formula	symmetry	theory	remark	result
a-C₀.₇₅Si₀.₂₅ (density 2.468 g/cm³)	-	r2SCAN+rVV10	a learned potential made the glass	E 213.377 GPa; mean coordination number 3.388; average nearest-neighbor bond length 1.703 Å; per-atom formation energy 0.540 eV/atom; calculated pressure -0.424 GPa
amorphous C65H21Si14 at 1.864 g/cm³	-	r2SCAN+rVV10	a learned potential made the glass	E 115.917 GPa; mean coordination number 3.286; average nearest-neighbor bond length 1.630 Å; per-atom formation energy 0.342 eV/atom; calculated pressure -0.749 GPa
a-C₂₅H₉O₉Si₅₇ (density 2.242 g/cm³)	-	r2SCAN+rVV10	a learned potential made the glass	E 120 GPa; average nearest-neighbor bond length 2.034 Å; per-atom formation energy -0.162 eV/atom; calculated pressure -4.8 GPa
Sn₂Ba₃	P4/mbm	r²SCAN	-	E 30 GPa
amorphous C56Si44 at 2.484 g/cm³	-	r2SCAN+rVV10	a learned potential made the glass	E 228.125 GPa; average nearest-neighbor bond length 1.892 Å; per-atom formation energy 0.365 eV/atom; calculated pressure -10.527 GPa
a-B₀.₅₂H₀.₂₃N₀.₁₅Si₀.₁ (density 2.345 g/cm³)	-	r2SCAN+rVV10	a learned potential made the glass	E 234.007 GPa; mean coordination number 4.904; average nearest-neighbor bond length 1.752 Å; per-atom formation energy -0.158 eV/atom; calculated pressure 6.613 GPa
a-C₀.₇₂Si₀.₂₁H₀.₀₇ (density 1.979 g/cm³)	-	r2SCAN+rVV10	a learned potential made the glass	E 145.155 GPa; mean coordination number 3.264; average nearest-neighbor bond length 1.682 Å; per-atom formation energy 0.468 eV/atom; calculated pressure -1.925 GPa